Computed values

Hf3VRu2 (P4/mmm) | r²SCAN | D(EF) with spin-orbit interaction 0.23 per eV per atom | cohesive energy per atom with spin-orbit coupling (SOC) 6.43 eV per atom
2D heterostructure CaFI/WSTe | r²SCAN+rVV10 with HSE06 band edges (remark: this method failed a lab check: barrier for holes) | valence band lineup (bottom layer measured from the top layer) 2.44 eV
AsBaPRu2 (No. 107) | r²SCAN | modulus of rigidity 46.8 GPa | E 120 GPa | Poisson's ratio 0.28 | mass per unit volume 7.15 g cm⁻³ | bulk modulus (K) 84.8 GPa | universal anisotropy factor AU 1.2
Cr2TiV6 (No. 12) | r²SCAN | θCW -262 K
Ba6ClF2N3 (No. 164) | r²SCAN+rVV10 | Ba–N nearest-neighbor distance 2.75 Å | Ba–F nearest-neighbor distance 2.91 Å | Ba–Cl nearest-neighbor distance 3.30 Å
Al3AsGaP3 (No. 25) | GGA-PBEsol | lowest zone-centre optic mode frequency (negative when imaginary) 82.55 1/cm | average lattice thermal conductivity at room temperature 37.95 W/mK | isotopically pure lattice thermal conductivity κ_pure at room temperature, averaged over x, y and z 38.47 W/mK
HgMgS2 (No. 115), hole-type charge carriers | HSE06 with spin–orbit coupling | maximum power factor per unit relaxation time (PF/τ) at room temperature 12 ×10¹⁰ W/(m K² s) | maximum power factor per unit relaxation time (PF/τ) at 600 K 41 ×10¹⁰ W/(m K² s) | maximum power factor per unit relaxation time (PF/τ) at 900 K 71 ×10¹⁰ W/(m K² s)
YAB (YAl3(BO3)4) (R32) | r²SCAN | electron Fröhlich parameter αe 6.62 | average LO phonon energy 73 meV
I4MnSn (No. 12) | r²SCAN+U | sliding energy barrier 0.47 meV Å⁻² | energy barrier for interlayer sliding at the more resistant gap if two exist 0.47 meV Å⁻²
O9Se3Zr (No. 9) | r²SCAN | single-crystal elastic constant C44 10.2 GPa | single-crystal elastic constant C55 33.1 GPa | single-crystal elastic constant C66 21.4 GPa | single-crystal elastic constant C15 -2.5 GPa | single-crystal elastic constant C25 10.2 GPa | single-crystal elastic constant C35 -1.6 GPa
Sb2TeY3 (No. 164) | HSE06 | cell volume per atom 29.5 Å^3/atom
PdRhGeO6 (P42nm) | HSE06 | magnitude of the largest Rh magnetic moment within atomic spheres 0.54 μ_B